Formula	Space group	Theory	Remark	E_form [eV atom⁻¹]
Ba4Ru3O10	Cmce	r²SCAN+D3(BJ)	doubtful: it includes the strain energy of another functional's geometry	-2.19
Mg4Ti3O10	Pbca	HSE06	-	-2.99
Mn3CrV2	P4/mmm	r2SCAN	-	-0.16
Sn5InCo3	P6/mmm	r2SCAN	-	0.15
Al2NiRuTi2	P-6m2	HSE06	doubtful: it includes the strain energy of another functional's geometry	-0.57
Sc4PTeSe2	P2/m	r2SCAN	-	-1.68
Ta6VPt	Pm-3	r2SCAN	-	-0.27
ZnCu2Si	R3m	r2SCAN	-	0.03
MoRhIr4	Cmmm	r2SCAN	-	-0.21
Bi2Sr6PSe	P21/c	r²SCAN+rVV10	-	-1.32
Pt7V	I4/mmm	r2SCAN	-	-0.30
Ni2NbMg	Fm-3m	TPSS	doubtful: it includes the strain energy of another functional's geometry	-0.11